## FePt5Ag2 (I4/mmm)
r²SCAN results
shortest Fe–Pt bond length: 2.70 angstrom
nearest-neighbour spacing d(Pt–Pt): 2.70 angstrom
nearest-neighbour spacing d(Ag–Ag): 2.80 angstrom

## tetragonal Hf4PtGa (P4/mcc)
r²SCAN results
nearest-neighbour spacing d(Ga–Ga): 2.69 angstrom
nearest-neighbour spacing d(Pt–Pt): 2.69 angstrom
shortest Hf–Pt bond length: 2.83 angstrom

## monoclinic Ta4Mo3 (C2/m)
r²SCAN results
nearest-neighbour spacing d(Mo–Mo): 2.73 angstrom
shortest Ta–Mo bond length: 2.75 angstrom

## rhombohedral K4InNp3Se8 (R-3m)
r2SCAN+rVV10 results
shortest In–Se bond length: 2.85 angstrom
shortest Np–Se bond length: 2.94 angstrom
shortest K–Se bond length: 3.27 angstrom

## BaRhIn6 (P4/mmm)
r²SCAN results
shortest Rh–In bond length: 2.79 angstrom
nearest-neighbour spacing d(In–In): 2.81 angstrom
shortest Ba–In bond length: 3.63 angstrom

## monoclinic MgAuF6 (C2/c)
r²SCAN results
shortest Mg–F bond length: 1.93 angstrom
shortest Au–F bond length: 1.94 angstrom

## CaFeNiSi2 (I-4m2)
r²SCAN results
shortest Fe–Si bond length: 2.30 angstrom
shortest Ni–Si bond length: 2.30 angstrom
shortest Ca–Si bond length: 3.09 angstrom

## hexagonal Hf2MnCo3 (P63/mmc)
r²SCAN results
nearest-neighbour spacing d(Co–Co): 2.44 angstrom
shortest Mn–Co bond length: 2.45 angstrom
shortest Hf–Co bond length: 2.79 angstrom